First-principles data

r2SCAN shifted to the HSE06 gap run on Ag2 K2 Np1 S4 [C2/m, #12] finished: refractive index n for 589 nm light polarised almost normal to the a–b plane = 2.34, refractive index n_b at 589 nm = 2.59, n(589 nm) at 10° from the a axis = 2.91
r2SCAN+rVV10 shifted to the HSE06 gap run on Br3 N1 W1 [P-1, #2] finished: n(589 nm) at 27° from the a axis = 2.86, refractive index at 589 nm at 41° to the c axis = 3.02, principal refractive index at 589 nm (4° from b) = 3.22
r2SCAN shifted to the HSE06 gap run on Ag1 Ca2 F6 [P-1, #2] finished: principal refractive index at 589 nm (41° from b) = 1.51, n(589 nm) at 52° from the a axis = 1.63, refractive index at 589 nm at 42° to the c axis = 1.72
r2SCAN shifted to the HSE06 gap run on BaNpO4(OH)·H2O [P-1] finished: principal refractive index at 589 nm (57° from b) = 1.75, principal refractive index at 589 nm (37° from b) = 1.91, n(589 nm) at 19° from the a axis = 1.98
r2SCAN+rVV10 shifted to the HSE06 gap run on Br1 Hg2 I1 S1 [C2/m, #12] finished: refractive index at 589 nm at 34° to the c axis = 2.45, refractive index n_b at 589 nm = 2.65, n(589 nm) at 55° from the a axis = 2.76
r2SCAN+U+rVV10 shifted to the HSE06 gap run on Mn3SnBr8 [R-3m] finished: n(E ⊥ c) at 589 nm = 2.16, n (E ∥ c, λ = 589 nm) = 2.07
r2SCAN+rVV10 shifted to the HSE06 gap run on Ag5 As1 Se4 [P1, #1] finished: n(589 nm) at 26° from the a axis = 3.77, refractive index at 589 nm at 15° to the c axis = 4.09, principal refractive index at 589 nm (30° from b) = 4.25
r2SCAN shifted to the HSE06 gap run on Er1 Mg1 S4 Y1 [Imma, #74] finished: n_a(589 nm) = 2.35, refractive index n_b at 589 nm = 2.34, n (E ∥ c, λ = 589 nm) = 2.35
r2SCAN+rVV10 shifted to the HSE06 gap run on TcHICl6 [P1] finished: n(589 nm) at 48° from the a axis = 1.99, principal refractive index at 589 nm (18° from b) = 2.02, n (E ∥ c, λ = 589 nm) = 2.57
r2SCAN+U shifted to the HSE06 gap run on Li4NiGeO6 [C2] finished: refractive index n for 589 nm light polarised normal to (001) = 2.20, refractive index n_b at 589 nm = 2.42, n_a(589 nm) = 2.42
r2SCAN shifted to the HSE06 gap with spin–orbit coupling run on Bi3 Sb1 Te6 [P21/m, #11] finished: refractive index n_b at 589 nm = 4.36, n(589 nm) at 29° from the a axis = 4.78, refractive index at 589 nm at 10° to the c axis = 4.57
r2SCAN shifted to the HSE06 gap with spin–orbit coupling run on Cs1 H1 I1 [Immm, #71] finished: n_a(589 nm) = 1.70, refractive index n_b at 589 nm = 1.72, n (E ∥ c, λ = 589 nm) = 1.68
r2SCAN+U shifted to the HSE06 gap run on Mn3 Nb2 O9 Zn1 [P3c1, #158] finished: n(E ⊥ c) at 589 nm = 2.28, n (E ∥ c, λ = 589 nm) = 2.16
r2SCAN shifted to the HSE06 gap run on Ca3NbAs3O [Pnma] finished: n_a(589 nm) = 2.99, refractive index n_b at 589 nm = 4.36, n (E ∥ c, λ = 589 nm) = 4.31
r2SCAN+rVV10 shifted to the HSE06 gap run on Ac1 H1 Te1 [P-6m2, #187] finished: n(E ⊥ c) at 589 nm = 2.87, n (E ∥ c, λ = 589 nm) = 2.96
r2SCAN+U shifted to the HSE06 gap run on Ba4Mn3HfO12 [R-3m] finished: n(E ⊥ c) at 589 nm = 2.23, n (E ∥ c, λ = 589 nm) = 2.35